First-principles data

SrRuSi$_{2}$ in P2$_{1}$/m, monoclinic / DFT-r2SCAN / total magnetization per formula unit: 0.00 μ_B
BeCP$_{2}$ in I$\bar{4}$2d, tetragonal / DFT-r2SCAN / total magnetization per formula unit: 0.00 μ_B
NbBC in Cmcm / DFT-PBEsol / total magnetization per formula unit: 0.00 μ_B
Li$_{2}$Ba in Fd$\bar{3}$m, cubic / DFT-r2SCAN / total magnetization per formula unit: 0.00 μ_B
CdCuF$_{4}$ in P4/mmm, tetragonal / DFT-PBE (remark: not the ground state) / total magnetization per formula unit: 0.00 μ_B
WSiO3 in Pmma / r2SCAN+U / total magnetization per formula unit: 0.00 μ_B
Fe$_{9}$Zn$_{2}$Cd in Cmmm, orthorhombic / DFT-PBEsol (remark: doubtful; another spin order may be lower) / total magnetization per formula unit: 9.43 μ_B
MnSc$_{2}$O$_{2}$I$_{4}$ in P$\bar{4}$m2, tetragonal / r2SCAN+rVV10 / total magnetization per formula unit: 0.00 μ_B
Ni$_{2}$BiS in Pmma, orthorhombic / DFT-r2SCAN / total magnetization per formula unit: 0.00 μ_B
MnPSe$_{3}$ in C2, monoclinic / SCAN / total magnetization per formula unit: 0.00 μ_B
BiMoO$_{4}$ in Cmc2$_{1}$, orthorhombic / r2SCAN+rVV10 / total magnetization per formula unit: 0.00 μ_B
Hf2CrPt in P4/mmm / r2SCAN+SOC / total magnetization per formula unit: 0.76 μ_B
Co2Mn2OS3 in C2 / DFT-r2SCAN / total magnetization per formula unit: 4.0 μ_B
LaPdAl$_{3}$ in I4mm, tetragonal / DFT-r2SCAN / total magnetization per formula unit: 0.00 μ_B
GaAsO$_{4}$ in C222$_{1}$, orthorhombic / r2SCANh / total magnetization per formula unit: 0.00 μ_B
TiMn$_{2}$Si in Fm$\bar{3}$m, cubic / r2SCAN+rVV10 (remark: doubtful) / total magnetization per formula unit: 2.0 μ_B